Computed values

formula, space group, functional, result
Hg2MoO3(SeO3), Pbcm, r2SCAN, mean Bader basin volume (Hg) 24.2 Å³; mean Bader basin volume (Mo) 9.2 Å³; mean Bader basin volume (Se) 16.1 Å³; mean Bader basin volume (O) 14.0 Å³
Mn2Ni2IrPtAl2, P-4m2, r2SCAN, mean Bader basin volume (Mn) 10.1 Å³; mean Bader basin volume (Ni) 13.6 Å³; mean Bader basin volume (Ir) 24.3 Å³; mean Bader basin volume (Pt) 23.5 Å³; mean Bader basin volume (Al) 5.5 Å³
Ca2Rh4ZnSn3, P-4m2, r2SCAN, mean Bader basin volume (Ca) 14.4 Å³; mean Bader basin volume (Rh) 23.6 Å³; mean Bader basin volume (Zn) 15.7 Å³; mean Bader basin volume (Sn) 22.0 Å³
C8H4Cu3N7, C2/c, r²SCAN+rVV10, mean Bader basin volume (Cu) 12.7 Å³; mean Bader basin volume (C) 9.8 Å³; mean Bader basin volume (N) 13.6 Å³; mean Bader basin volume (H) 5.3 Å³